Q: What does r2SCAN meta-GGA give for Ag₂PdCa₈ (C2/m, monoclinic)?
A: The unscreened intraband plasma energy is 3.29 eV, the minimum unscreened plasma energy over polarizations is 3.12 eV, the lowest plasmon excitation energy is 9.52 eV, the LSPR quality factor −ε′/ε″ (λ = 633 nm) is 1.2, the absorptance averaged over the solar spectrum in the opaque limit is 32 % and the visible light transmittance of a 10 nm film is 54 %.

Task: estimate the PET-OMAD-S (machine-learned potential) result for Al₄Pt₂Ru (R-3m, rhombohedral) (+1% uniaxial strain along [0001]).
Answer: ΔE vs. the undeformed cell 1.078 meV/atom and applied uniaxial stress (σ > 0 for tension) 2.247 GPa

Q: What does r2SCAN with HSE06 band edges give for chlorine on the sulfur site in AlAgP₂S₆ (Fdd2, orthorhombic) (site 16b at 0.03 0.27 0.66)?
A: The ε(-/+) − E_v is 1.52 eV and the E_c − ε(-/+) is 1.64 eV.

Task: estimate the r2SCAN meta-GGA result for ZnFeZr₂ (P4/mmm, tetragonal).
Answer: EFG V_zz (Zn) 0.10 ×10²¹ V/m², (V_xx − V_yy)/V_zz at the Zn site 0.00, magnitude of e²qQ/h at the Zn site 0.309 MHz and highest zero-field quadrupole resonance frequency of the Zn nuclei 0.093 MHz

Q: What does SevenNet-0 (machine-learned potential) give for Al₄Ni₃Ru₂Nb (P4mm, tetragonal)?
A: The bulk modulus B_0 is 194 GPa.

Task: estimate the r2SCAN+SOC result for arsenic on the silicon site (6-fold site) in Nb₁₀Si₇ (P-31m, trigonal) (1 in 14).
Answer: electronic DOS in a window of about ±0.4 eV centered on the Fermi energy 0.474 states/eV per atom

Q: What does r2SCAN meta-GGA give for CaAu2F12 (P-4m2)?
A: The powder SHG coefficient is 0.38 pm/V, the largest nonlinear optical coefficient d with fundamental and second harmonic polarised in the same direction is 0.51 pm/V and the Miller's rule coefficient Δ is 0.101 pm/V.

Task: estimate the r2SCAN meta-GGA result for K4LiPu3O12 (Im-3m).
Answer: enthalpy of formation -2.49 eV per atom

Task: estimate the DD-RSH-CAM result for manganese on the indium site in InCdAgS₃ (Cm, monoclinic).
Answer: ε(-/0) − E_v 0.12 eV and E_c − ε(-/0) 1.60 eV

Task: estimate the r2SCAN meta-GGA result for Al₂₀Cr₂Gd (Fd-3m, cubic).
Answer: average Gd Bader charge 1.24 e, average Cr Bader charge -1.58 e and average Al Bader charge 0.10 e

Q: What does SOGGA give for W₂Mo₂S₅Te₃ (P3m1, trigonal) (remark: doubtful: it includes the strain energy of another functional's geometry)?
A: The enthalpy of formation is -0.62 eV per atom.

Task: estimate the r2SCAN+rVV10 result for Au₃RbCs₂Sb₂ (R-3m, rhombohedral).
Answer: energy above the ground-state hull 32 meV/atom, cohesive energy E_c 2.94 eV per atom, theoretical density 6.97 g/cm^3 and ΔE_f with SOC -0.500 eV per atom

Q: What does r2SCAN+rVV10 with HSE06 band edges give for a vacancy on the indium sublattice in ε-InSe (P-6m2, hexagonal) (site 2h at 1/3 2/3 0.42, in the growth that favours it most) (remark: further charges may be stable)?
A: The charge-state +1 formation energy (E_F at the VB maximum) is 2.84 eV, the charge-state 0 formation energy (E_F at the VB maximum) is 2.25 eV, the charge-state -1 formation energy (E_F at the VB maximum) is 2.29 eV and the charge-state -2 formation energy (E_F at the VB maximum) is 4.03 eV.

Task: estimate the PBE0 result for hafnium on the aluminum site complexed with magnesium on the aluminum site in theta-Al₂O₃.
Answer: ε(0/+) − E_v 0.53 eV, ε(-/0) − E_v 6.55 eV and ε(2-/-) − E_v 6.56 eV

Task: estimate the r2SCAN meta-GGA result for AgCu₃ (C2/m, monoclinic).
Answer: unscreened intraband plasma energy 8.62 eV, minimum unscreened plasma energy over polarizations 8.34 eV, LSPR quality factor −ε′/ε″ (λ = 633 nm) 1.7, absorptance averaged over the solar spectrum in the opaque limit 18 %, visible light transmittance of a 10 nm film 44 % and hyperbolic bandwidth 0.00 eV

Task: estimate the r2SCAN meta-GGA result for NaBHfO₄ (I-4, tetragonal).
Answer: lowest optical phonon frequency at Γ (imaginary shown as negative) 124.5 cm-1

Task: estimate the r2SCAN+rVV10 result for Ba5Sb2O2 (P4/mmm).
Answer: enthalpy of formation -2.00 eV per atom

Q: What does MACE-MPA-0 (machine-learned potential) give for Al₂Co₂Ir₂FeHf (P-4m2, tetragonal)?
A: The elastic stiffness coefficient c44 is 114.8 GPa, the highest zone-center phonon frequency of the computed cell is 339.6 cm-1, the Poisson's ratio from the Hill-averaged bulk and shear moduli is 0.345, the isotropic aggregate V_P is 5.080 km/s, the v_t (polycrystal) is 2.469 km/s and the θ_D from the mean sound velocity is 343.8 K.

Q: What does r2SCAN + spin-orbit coupling give for conduction electrons in CdK₄As₂ (R-3m, rhombohedral) (remark: The undoped crystal's own electrons and holes change the coefficient by 10 μV/K or more up to 10¹⁸ per cm³ at 900 K, and the second set's often at heavier doping and lower temperature too. Those values hang on the gap, and on giving electrons and holes the same relaxation time. r2SCAN usually makes a gap too narrow. HSE06 gives these bands a gap of 1.28 eV)?
A: The thermopower S with 1e+18 carriers/cm³ at 600 K is -416 μV K⁻¹, the thermopower S with 1e+19 carriers/cm³ at 600 K is -225 μV K⁻¹ and the thermopower S with 1e+20 carriers/cm³ at 600 K is -78 μV K⁻¹.

Q: What does HSE06+BSE give for ZnPbRb₂F₆ (Fm-3m, cubic) (on the lattice of Rb2CdZnF6)?
A: The binding energy of the first direct exciton is 1.246 eV, the spectral position of the lowest-energy bright exciton is 4.927 eV and the refractive index n at 589 nm with electron-hole interaction is 1.733.

Q: What does DFT (PBEsol) give for Na₂PH (I4mm, tetragonal) (remark: doubtful)?
A: The lowest optical phonon frequency at Γ (imaginary shown as negative) is 135.2 cm-1.

Q: What does r2SCAN meta-GGA give for Al₃Ga₅Ba₂ (P-4m2, tetragonal)?
A: The average interband ε₂ between 800 and 2500 nm is 27.

Task: estimate the r2SCAN meta-GGA result for SnMnLi₂S₄ (Pc, monoclinic).
Answer: upper limit of the phonon spectrum 407 cm-1, zone-center wavenumber ν_LO of the highest longitudinal mode 407 cm-1, centroid of the phonon DOS 233 cm-1, equivalent Debye temperature for the first phonon frequency moment 448 K, maximum phonon gap 33 cm-1 and zero-point energy (ZPE) 43.4 meV/atom

Task: estimate the r2SCAN meta-GGA result for AuPtCa (Imma, orthorhombic).
Answer: modulus of elasticity in shear 48.0 GPa, Young modulus 127 GPa, Poisson's ratio ν 0.32, theoretical density 12.1 g/cm^3, bulk modulus (K) 121 GPa and universal anisotropy factor A_U 0.48